Computed values

* BiCuTeO6 (P42nm): r2SCAN+U net magnetic moment μ 0.00 Bohr magnetons per atom
* Ca5Ag4Al (P4/mmm): DFT (r2SCAN) formation energy per atom -0.26 eV atom⁻¹
* KAgMgCl4 (P21/m): hybrid DFT (HSE06) theoretical direct gap Eg^dir 4.80 eV, theoretical band gap in the presence of spin-orbit coupling 4.72 eV
* NbPt2 (Immm): HISS electronic DOS in a window of about ±0.4 eV centered on the Fermi energy 0.400 states/eV per atom
* SrAg5Ga2 (Immm): DFT (r2SCAN) formation energy per atom -0.15 eV atom⁻¹
* LaAu2Li2 (I4/mmm), -1.6% biaxial strain in the (001) plane: AM05 electronic DOS in a window of about ±0.2 eV centered on the Fermi energy 0.470 states/eV per atom, strain energy per atom 2.987 meV/atom, mean in-plane stress σ∥ (positive = tensile) -1.547 GPa
* La3Ag8Al3 (C2/m): DFT (r2SCAN) lightness (L*) 82, redness (a*) -1, CIELAB b* 5, chroma in the CIE L*a*b* colour space 5
* RbPaCl5 (C2/c): hybrid DFT (HSE06) theoretical electronic band gap 3.29 eV
* NaBeAsO4 (I-4): DFT (r2SCAN) electric field gradient Vzz at O 13.0 ×10²¹ V/m², (Vxx − Vyy)/Vzz at the O site 0.09, O quadrupolar coupling constant CQ (absolute value) 8.03 MHz, highest-frequency O NQR line 2.41 MHz
* Pb6S5 (C2/m): r2SCAN+rVV10 worst-axis ρ0λ 317 ×10⁻¹⁶ Ω m²
* Sr2Pt4Si3Sb (P-4m2): DFT (r2SCAN) real relative permittivity (n² − k²) at 633 nm -8.8, optical dielectric constant (imaginary part, 633 nm) 15
* ReCoCu2AuGe (P31m): DFT (r2SCAN) net magnetic moment μ 0.01 Bohr magnetons per atom
* Nb2Ti2O9 in contact with GaN: r2SCAN with hybrid band edges (remark: a learned potential made the glass) hole barrier height 1.409 eV
* kagome metal potassium vanadium antimonide: r2SCAN+rVV10 worst-axis ρ0λ 282 ×10⁻¹⁶ Ω m², current spin polarisation P 7 %
* Tl3CrSn2Se6 (C2/m): r2SCAN+rVV10 NN Cr–Se separation 2.55 angstrom, NN Sn–Se separation 2.81 angstrom, NN Tl–Se separation 3.20 angstrom
* Ca5Cr3O13 (P1): r2SCAN+U NN Cr–O separation 1.63 angstrom, NN Ca–O separation 2.14 angstrom